Formula  Space group  Theory  Result
Mo2RuCo3  No. 166  r2SCAN  unit cell volume (hexagonal axes, 18 atoms) 232.5 Å³
HfZrO4  No. 88  SevenNet-l3i5+D3(BJ) (machine-learned potential)  unit cell volume (24 atoms) 270.5 Å³; volume per atom 11.27 Å³
IrPtSi2  Pmc21  rVV10  unit cell volume (Z = 2) 123.2 Å³
PbMgSeTe  No. 160  r2SCAN  unit-cell volume (hexagonal axes, Z = 3) 332.9 Å³; volume per atom 27.74 Å³
RbCuO  I4/mmm  PBEsol  unit cell volume (Z = 8) 507.8 Å³; volume per atom 21.16 Å³
Cs2PbI3Br  I4mm  r²SCAN+rVV10  unit cell volume (14 atoms) 720.7 Å³; volume per atom 51.48 Å³
BaTl2Te4  No. 66  r²SCAN-L  volume of the unit cell (Z = 4) 1106 Å³
Na2PtO6  No. 148  PET-OMat-S (machine-learned potential)  conventional cell volume (hexagonal axes) 320.0 Å³; number of atoms in the cell 27
HfZr2O  No. 5  r2SCAN  unit-cell volume (Z = 4) 282.2 Å³
Ga3AlP4  Pmm2  SevenNet-0 (machine-learned potential)  cell volume 167.0 Å³; number of formula units Z 1
V4Mn3Cu  No. 229  r2SCAN  conventional cell volume 213.3 Å³; number of formula units Z 2
HgGa4As4S  Cm  r2SCAN  conventional cell volume 466.4 Å³; number of atoms in the cell 20
Zn3PtO5  No. 31  r2SCAN  unit cell volume 828.7 Å³; number of atoms in the cell 72
Hg5SnSe4Te2  No. 25  PBEsol  unit-cell volume 303.9 Å³; number of atoms in the cell 12
LiZrIrSi  No. 216  PBEsol  unit-cell volume (16 atoms) 232.9 Å³
YZrCu6  No. 25  r2SCAN  cell volume (8 atoms) 121.7 Å³; volume per atom 15.21 Å³
chalcopyrite CdGeAs2  -  r²SCAN+D3(BJ)-ATM  volume of the conventional unit cell 399.1 Å³; number of atoms in the cell 16; volume per atom 24.94 Å³
MgTl2SiTe4  I-42m  PET-OMat-S (machine-learned potential)  conventional cell volume 527.3 Å³; number of atoms in the cell 16
HfZrTi2Ta4Ge4  No. 38  PET-OMat-S (machine-learned potential)  volume of the unit cell 431.5 Å³; number of formula units Z 2
Ca6Ga2As2Se5  R-3m  r²SCAN+rVV10  unit-cell volume (hexagonal axes) 1110 Å³; number of formula units Z 3
WMo2VSe8  P3m1  vdW-DF2  volume of the conventional unit cell (12 atoms) 280.9 Å³
Pt2BiSn  No. 187  r2SCAN  cell volume (4 atoms) 86.37 Å³; volume per atom 21.59 Å³
Cs2PdBr3Cl  No. 38  r2SCAN  cell volume V (14 atoms) 578.8 Å³
Y3AlN4  R-3m  PET-MAD-S 1.6 (machine-learned potential)  unit cell volume (hexagonal axes, Z = 3) 313.6 Å³